- Ga5 P3 Se3 (space group Pmm2, no. 25), Mg_Ga, at (x, y, z) = (0, 0.34, 0.01), Wyckoff 2g: r²SCAN with HSE06 band edges (remark: further charges may be stable) zero-phonon energy for electron capture at a centre of charge 0 1.05 eV, d_FC (electron capture, initial charge state 0) 0.35 eV, mean phonon energy ħω for electron capture at q = 0 22 meV, lower bound on the HR factor for electron capture at charge 0 15.7, configuration-coordinate crossing-point barrier for electron capture by the 0 charge state 0.35 eV, peak emission energy E_em for electron capture at charge 0 (if radiative) 0.70 eV
- Cr1 O4 Sr1 (space group I4_1/a, no. 88), Y_Sr: r²SCAN with HSE06 band edges (remark: further charges may be stable) zero-phonon line for hole capture in charge state 0 2.84 eV, reorganization energy for hole capture by the q = 0 defect 0.83 eV, average phonon energy ⟨ħω⟩ for hole trapping at a defect of charge 0 80 meV, lower limit of the Huang-Rhys parameter for hole capture at q = 0 10.3, classical hole capture barrier from the configuration coordinate diagram (initial charge 0) 1.22 eV, peak emission energy E_em for hole capture at charge 0 (if radiative) 2.01 eV
- Ga2 O7 Si2 (space group P2_1/c, no. 14), F_O, Wyckoff position 4e at (0.3, 0.51, 0.15): r²SCAN with HSE06 band edges zero-phonon line for hole capture in charge state 0 4.42 eV, reorganization energy for hole capture by the q = 0 defect 1.75 eV, average phonon energy ⟨ħω⟩ for hole trapping at a defect of charge 0 63 meV, lower limit of the Huang-Rhys parameter for hole capture at q = 0 27.8, classical hole capture barrier from the configuration coordinate diagram (initial charge 0) 1.02 eV, peak emission energy E_em for hole capture at charge 0 (if radiative) 2.67 eV
- Bi2Mg4O9 (space group P-3c1), Sn on Bi's site: r²SCAN with HSE06 band edges (remark: further charges may be stable) zero-phonon energy for electron capture at a centre of charge 0 1.60 eV, d_FC (electron capture, initial charge state 0) 0.77 eV, mean phonon energy ħω for electron capture at q = 0 52 meV, lower bound on the HR factor for electron capture at charge 0 14.9, configuration-coordinate crossing-point barrier for electron capture by the 0 charge state 0.23 eV, peak emission energy E_em for electron capture at charge 0 (if radiative) 0.84 eV
- Ga1 Sc3 Te6 (space group Cmc2_1, no. 36), V_Ga: r²SCAN+rVV10 with HSE06 band edges zero-phonon line for hole capture in charge state -2 0.70 eV, reorganization energy for hole capture by the q = -2 defect 0.27 eV, average phonon energy ⟨ħω⟩ for hole trapping at a defect of charge -2 6 meV, lower limit of the Huang-Rhys parameter for hole capture at q = -2 43.6, classical hole capture barrier from the configuration coordinate diagram (initial charge -2) 0.17 eV, peak emission energy E_em for hole capture at charge -2 (if radiative) 0.43 eV
- Ge2 Se5 Sr2 (space group P2_1/c, no. 14), V_Se, Wyckoff position 4e at (0.1, 0.09, 0.94): r²SCAN+rVV10 with HSE06 band edges (remark: further charges may be stable) zero-phonon line for hole capture in charge state -2 1.64 eV, reorganization energy for hole capture by the q = -2 defect 0.40 eV, average phonon energy ⟨ħω⟩ for hole trapping at a defect of charge -2 16 meV, lower limit of the Huang-Rhys parameter for hole capture at q = -2 24.2, classical hole capture barrier from the configuration coordinate diagram (initial charge -2) 0.97 eV, peak emission energy E_em for hole capture at charge -2 (if radiative) 1.24 eV
- CdSnF6 (space group R-3), Sb on Sn's site: r²SCAN with HSE06 band edges zero-phonon line for hole capture in charge state 0 5.15 eV, reorganization energy for hole capture by the q = 0 defect 1.74 eV, average phonon energy ⟨ħω⟩ for hole trapping at a defect of charge 0 63 meV, lower limit of the Huang-Rhys parameter for hole capture at q = 0 27.7, classical hole capture barrier from the configuration coordinate diagram (initial charge 0) 1.67 eV, peak emission energy E_em for hole capture at charge 0 (if radiative) 3.41 eV
- BaSr2AlO4F (space group I4/mcm), Al vacancy: r²SCAN with HSE06 band edges zero-phonon energy for electron capture at a centre of charge -2 3.59 eV, d_FC (electron capture, initial charge state -2) 1.14 eV, mean phonon energy ħω for electron capture at q = -2 45 meV, lower bound on the HR factor for electron capture at charge -2 25.5, configuration-coordinate crossing-point barrier for electron capture by the -2 charge state 1.31 eV, peak emission energy E_em for electron capture at charge -2 (if radiative) 2.45 eV
- 2H delafossite YCuO2, F_O: r²SCAN with HSE06 band edges zero-phonon line for hole capture in charge state 0 2.52 eV, reorganization energy for hole capture by the q = 0 defect 0.96 eV, average phonon energy ⟨ħω⟩ for hole trapping at a defect of charge 0 42 meV, classical hole capture barrier from the configuration coordinate diagram (initial charge 0) 0.63 eV, peak emission energy E_em for hole capture at charge 0 (if radiative) 1.55 eV, luminescence band width at 300 K for capture of a hole by the defect with charge 0 0.58 eV
- As1 In1 S3 (space group Cmc2_1, no. 36), Sn_In: r²SCAN+rVV10 with HSE06 band edges zero-phonon energy for electron capture at a centre of charge 0 0.76 eV, d_FC (electron capture, initial charge state 0) 0.63 eV, mean phonon energy ħω for electron capture at q = 0 22 meV, lower bound on the HR factor for electron capture at charge 0 29.4, configuration-coordinate crossing-point barrier for electron capture by the 0 charge state 0.01 eV
- B6 Ca2 O11 (space group P2_1/c, no. 14), Li_Ca, Wyckoff position 4e at (0.42, 0.16, 0.64): r²SCAN with HSE06 band edges (remark: further charges may be stable) zero-phonon energy for electron capture at a centre of charge 0 5.79 eV, d_FC (electron capture, initial charge state 0) 1.46 eV, mean phonon energy ħω for electron capture at q = 0 110 meV, lower bound on the HR factor for electron capture at charge 0 13.3, configuration-coordinate crossing-point barrier for electron capture by the 0 charge state 3.21 eV, peak emission energy E_em for electron capture at charge 0 (if radiative) 4.33 eV
- Al1 Ga1 Se5 Sr2 (space group Cmc2_1, no. 36), Fe_Ga: r²SCAN+rVV10 with HSE06 band edges zero-phonon line for hole capture in charge state -1 1.44 eV, reorganization energy for hole capture by the q = -1 defect 0.37 eV, average phonon energy ⟨ħω⟩ for hole trapping at a defect of charge -1 23 meV, lower limit of the Huang-Rhys parameter for hole capture at q = -1 16.0, classical hole capture barrier from the configuration coordinate diagram (initial charge -1) 0.78 eV, peak emission energy E_em for hole capture at charge -1 (if radiative) 1.07 eV
- Ca6HfO8 (space group Fm-3m), Hf on Ca's site: r²SCAN with HSE06 band edges zero-phonon line for hole capture in charge state +1 5.03 eV, reorganization energy for hole capture by the q = +1 defect 0.78 eV, average phonon energy ⟨ħω⟩ for hole trapping at a defect of charge +1 64 meV, lower limit of the Huang-Rhys parameter for hole capture at q = +1 12.1, classical hole capture barrier from the configuration coordinate diagram (initial charge +1) 5.79 eV, peak emission energy E_em for hole capture at charge +1 (if radiative) 4.25 eV
- Ag2 Hg1 S4 Si1 (space group Pmn2_1, no. 31), S_Si: r²SCAN with HSE06 band edges zero-phonon energy for electron capture at a centre of charge +1 1.00 eV, d_FC (electron capture, initial charge state +1) 0.28 eV, mean phonon energy ħω for electron capture at q = +1 29 meV, configuration-coordinate crossing-point barrier for electron capture by the +1 charge state 0.45 eV, peak emission energy E_em for electron capture at charge +1 (if radiative) 0.72 eV, 300 K emission peak width (FWHM) for capture of a CBM electron by the +1 charge state 0.30 eV
- Ag1 As1 O4 Zn1 (space group I-4, no. 82), Mn_Zn: r²SCAN with HSE06 band edges zero-phonon energy for electron capture at a centre of charge +1 1.81 eV, d_FC (electron capture, initial charge state +1) 0.94 eV, mean phonon energy ħω for electron capture at q = +1 69 meV, configuration-coordinate crossing-point barrier for electron capture by the +1 charge state 0.21 eV, peak emission energy E_em for electron capture at charge +1 (if radiative) 0.88 eV, 300 K emission peak width (FWHM) for capture of a CBM electron by the +1 charge state 0.64 eV
- Ir3 Si5 (space group P2_1/c, no. 14), V_Ir, Wyckoff position 4e at (0.05, 0.25, 0.26): r²SCAN with HSE06 band edges (remark: further charges may be stable) zero-phonon line for hole capture in charge state -3 1.00 eV, reorganization energy for hole capture by the q = -3 defect 0.14 eV, average phonon energy ⟨ħω⟩ for hole trapping at a defect of charge -3 31 meV, lower limit of the Huang-Rhys parameter for hole capture at q = -3 4.6, classical hole capture barrier from the configuration coordinate diagram (initial charge -3) 1.29 eV, peak emission energy E_em for hole capture at charge -3 (if radiative) 0.86 eV
- brownmillerite Ba2In2O5, O_i: r²SCAN with HSE06 band edges (remark: further charges may be stable) zero-phonon energy for electron capture at a centre of charge -1 1.18 eV, d_FC (electron capture, initial charge state -1) 0.98 eV, mean phonon energy ħω for electron capture at q = -1 41 meV, lower bound on the HR factor for electron capture at charge -1 24.2, configuration-coordinate crossing-point barrier for electron capture by the -1 charge state 0.01 eV
- Pb5ZrTi4O15 (space group Cmm2), Al on Zr's site: r²SCAN with HSE06 band edges (remark: further charges may be stable) zero-phonon energy for electron capture at a centre of charge 0 3.05 eV, d_FC (electron capture, initial charge state 0) 0.93 eV, mean phonon energy ħω for electron capture at q = 0 41 meV, lower bound on the HR factor for electron capture at charge 0 22.6, configuration-coordinate crossing-point barrier for electron capture by the 0 charge state 1.22 eV, peak emission energy E_em for electron capture at charge 0 (if radiative) 2.13 eV
- O8 Ti1 Zr3 (space group I-42m, no. 121), Cl_O, site multiplicity 8, Wyckoff letter i, coordinates 0.22, 0.22, 0.41: r²SCAN with HSE06 band edges (remark: further charges may be stable) zero-phonon line for hole capture in charge state 0 4.30 eV
- 2H-MoS2 (space group P6_3/mmc, no. 194), Hf_Mo: r²SCAN+rVV10 with HSE06 band edges zero-phonon line for hole capture in charge state -2 0.78 eV, reorganization energy for hole capture by the q = -2 defect 0.01 eV, peak emission energy E_em for hole capture at charge -2 (if radiative) 0.76 eV, luminescence band width at 300 K for capture of a hole by the defect with charge -2 0.06 eV
- Mg1 Mo1 O6 Te1 (space group P2_12_12, no. 18), O_i: r²SCAN+rVV10 with HSE06 band edges zero-phonon energy for electron capture at a centre of charge -1 2.25 eV, d_FC (electron capture, initial charge state -1) 2.06 eV, mean phonon energy ħω for electron capture at q = -1 49 meV, lower bound on the HR factor for electron capture at charge -1 42.4, configuration-coordinate crossing-point barrier for electron capture by the -1 charge state 0.00 eV
- AgGaSeS (space group I212121), S vacancy: r²SCAN with HSE06 band edges zero-phonon line for hole capture in charge state -1 1.47 eV, reorganization energy for hole capture by the q = -1 defect 0.21 eV, average phonon energy ⟨ħω⟩ for hole trapping at a defect of charge -1 22 meV, lower limit of the Huang-Rhys parameter for hole capture at q = -1 9.4, classical hole capture barrier from the configuration coordinate diagram (initial charge -1) 1.88 eV, peak emission energy E_em for hole capture at charge -1 (if radiative) 1.26 eV
- Si2ON2 (space group Cmc21), S on N's site: r²SCAN with HSE06 band edges zero-phonon line for hole capture in charge state -1 4.18 eV, luminescence band width at 300 K for capture of a hole by the defect with charge -1 0.86 eV
- In1 O6 Sr2 Ta1 (space group I4/m, no. 87), Ti_Ta: r²SCAN with HSE06 band edges (remark: further charges may be stable; The perfect crystal gains by a distortion that a defect or a carrier set off in another calculation, so it is probably unstable at 0 K, and these numbers are for the undistorted form) zero-phonon energy for electron capture at a centre of charge 0 4.71 eV, d_FC (electron capture, initial charge state 0) 1.04 eV, mean phonon energy ħω for electron capture at q = 0 54 meV, lower bound on the HR factor for electron capture at charge 0 19.3, configuration-coordinate crossing-point barrier for electron capture by the 0 charge state 3.22 eV, peak emission energy E_em for electron capture at charge 0 (if radiative) 3.67 eV
- Hg1 Se2 Zn1 (space group Pna2_1, no. 33), V_Hg: r²SCAN+rVV10 with HSE06 band edges (remark: further charges may be stable) zero-phonon energy for electron capture at a centre of charge -1 0.64 eV, d_FC (electron capture, initial charge state -1) 0.11 eV, peak emission energy E_em for electron capture at charge -1 (if radiative) 0.53 eV, 300 K emission peak width (FWHM) for capture of a CBM electron by the -1 charge state 0.17 eV
- Cl1 Dy1 Mo1 O4 (space group C2/m, no. 12), H_i: r²SCAN with HSE06 band edges zero-phonon line for hole capture in charge state 0 2.70 eV, reorganization energy for hole capture by the q = 0 defect 1.20 eV, peak emission energy E_em for hole capture at charge 0 (if radiative) 1.51 eV, luminescence band width at 300 K for capture of a hole by the defect with charge 0 0.74 eV
- F6 Ga1 Hg1 Tl1 (space group P312, no. 149), Ga_Hg: r²SCAN with HSE06 band edges (remark: further charges may be stable) zero-phonon line for hole capture in charge state 0 1.84 eV, reorganization energy for hole capture by the q = 0 defect 1.35 eV, average phonon energy ⟨ħω⟩ for hole trapping at a defect of charge 0 33 meV, lower limit of the Huang-Rhys parameter for hole capture at q = 0 40.6, classical hole capture barrier from the configuration coordinate diagram (initial charge 0) 0.05 eV
- Hg1 Mg3 Se4 (space group Pmn2_1, no. 31), Mg_i: r²SCAN+rVV10 with HSE06 band edges (remark: further charges may be stable) zero-phonon energy for electron capture at a centre of charge +2 1.32 eV, d_FC (electron capture, initial charge state +2) 1.27 eV
- Cd2SnGeP4 (space group I-4), Sn vacancy: r²SCAN with HSE06 band edges (remark: further charges may be stable) zero-phonon energy for electron capture at a centre of charge +2 1.00 eV, d_FC (electron capture, initial charge state +2) 0.49 eV, mean phonon energy ħω for electron capture at q = +2 18 meV, lower bound on the HR factor for electron capture at charge +2 27.9, configuration-coordinate crossing-point barrier for electron capture by the +2 charge state 0.13 eV, peak emission energy E_em for electron capture at charge +2 (if radiative) 0.50 eV
- AgNb3O8 (space group Ibam), O vacancy, site 8j at 0.11 0.57 0: r²SCAN with HSE06 band edges (remark: further charges may be stable) zero-phonon line for hole capture in charge state 0 2.25 eV, reorganization energy for hole capture by the q = 0 defect 0.67 eV, average phonon energy ⟨ħω⟩ for hole trapping at a defect of charge 0 60 meV, lower limit of the Huang-Rhys parameter for hole capture at q = 0 11.2, classical hole capture barrier from the configuration coordinate diagram (initial charge 0) 0.94 eV, peak emission energy E_em for hole capture at charge 0 (if radiative) 1.59 eV
- F4 In1 Sc1 (space group C2/c, no. 15), V_In: r²SCAN with HSE06 band edges zero-phonon energy for electron capture at a centre of charge 0 2.52 eV, d_FC (electron capture, initial charge state 0) 1.29 eV, mean phonon energy ħω for electron capture at q = 0 38 meV, configuration-coordinate crossing-point barrier for electron capture by the 0 charge state 0.29 eV, peak emission energy E_em for electron capture at charge 0 (if radiative) 1.23 eV, 300 K emission peak width (FWHM) for capture of a CBM electron by the 0 charge state 0.66 eV
- Cu2GaBS4 (space group I-4), interstitial H: r²SCAN with HSE06 band edges zero-phonon energy for electron capture at a centre of charge +1 1.68 eV, d_FC (electron capture, initial charge state +1) 1.46 eV